r²SCAN+rVV10 gives Cs2SrPaSe4 (space group P2/m) an electron effective mass of 3.70 m_e.
r²SCAN+rVV10 gives NiPt<sub>2</sub>Se<sub>6</sub> (space group C2/m) a Ni 3d partial density of states at the Fermi level per eV per Ni atom of 0.14, a Pt 5d partial density of states at the Fermi level per eV per Pt atom of 0.049 and a Se 4p partial density of states at the Fermi level per eV per Se atom of 0.12.
HSEsol gives Cs<sub>2</sub>RbNbSe<sub>4</sub> (space group P2<sub>1</sub>/c) an E<sub>form</sub> of -1.29 eV atom⁻¹.
r²SCAN with HSE06 band edges gives Bi<sub>Er</sub> in ErBi<sub>2</sub>O<sub>4</sub>Cl (space group P4/mmm) (growth conditions most conducive to defect formation) (remark: further charges may be stable) an E<sub>f</sub>(q = +2, E<sub>F</sub> = E<sub>VBM</sub>) of -1.57 eV, an E<sub>f</sub>(q = +1, E<sub>F</sub> = E<sub>VBM</sub>) of -0.85 eV and an E<sub>f</sub>(q = 0, E<sub>F</sub> = E<sub>VBM</sub>) of -0.04 eV.
r²SCAN predicts that Sr3CuGa2 (space group Pnma) has a plasma energy of 2.13 eV, an RMS Fermi velocity of 2.69 ×10⁵ m/s, a figure of merit ρ<sub>0λ</sub> of 32.9 ×10⁻¹⁶ Ω m², a lowest Drude plasma frequency of 1.15 eV, a max. plasma freq. of 3.28 eV and a resistivity–mean free path product along the best axis of 15.4 ×10⁻¹⁶ Ω m².
r²SCAN gives CuGa2Se4 (space group I-42m) an elastic stiffness C11 of 62.3 GPa, an elastic stiffness C12 of 43.9 GPa, an elastic stiffness C13 of 30.5 GPa, an elastic stiffness C33 of 63.4 GPa, an elastic stiffness C44 of 28.5 GPa and an elastic stiffness C66 of 29.1 GPa.
MS1 gives neutral v<sub>Zr</sub> (11-fold site) in Zr<sub>6</sub>VSb<sub>2</sub> (space group P31m) (pure-element reservoirs, 27-atom supercell) (remark: doubtful: it includes the strain energy of another functional's geometry) an energy of formation of 2.95 eV.
r²SCAN predicts that MgCu2-type ZrZn<sub>2</sub> has an E<sub>form</sub> of -0.37 eV atom⁻¹. Experiment gives ZrZn2 (Fd-3m) a formation enthalpy of -148 kJ/mol, or -0.512 eV/atom (298 K).
r²SCAN predicts that a (1 1 0)-oriented surface of IrCu<sub>8</sub> (space group I4/mmm) (slab thickness = 10.8 Å) has a D(E) averaged from about 0.2 eV below to about 0.2 eV above E<sub>F</sub> of 0.426 states/eV per atom.
r²SCAN+rVV10 with HSE06 band edges predicts that Ni(001)/YPO<sub>4</sub>(100) has an n-type Schottky barrier of 3.70 eV.
r²SCAN predicts that K<sub>4</sub>NpPu<sub>3</sub>O<sub>12</sub> (space group C2/m) has a μ<sub>0M</sub> of 0.34 T.
r²SCAN gives ScTi<sub>2</sub>Zn<sub>3</sub> (space group P4/mmm) an absolute value of eQV_zz/h at the titanium nucleus of 3.42 MHz and a Ti NQR frequency ν<sub>NQR</sub> (highest line) of 0.730 MHz.
r²SCAN predicts that Ni<sub>8</sub>GaP<sub>2</sub> (space group P-1) has a product of resistivity and electron mean free path along the least favourable axis of 20.1 ×10⁻¹⁶ Ω m².
HSE predicts that Zr<sub>4</sub>PtCu (space group I422) (remark: doubtful: it includes the strain energy of another functional's geometry) has an E<sub>form</sub> of -0.45 eV atom⁻¹.
GGA-PBEsol predicts that neutral V<sub>Ni</sub> (next to 10 Co, 1 Ni and 1 Pd) in Co<sub>11</sub>Pd<sub>3</sub>Ni<sub>2</sub> (space group Pm) (pure-element reservoirs, 32-atom supercell) has an energy of formation of 2.03 eV.
r²SCAN predicts that V<sub>Cd</sub>-V<sub>Te</sub> in CdTe has a (2+/0) CTL above the VBM of -0.20 eV.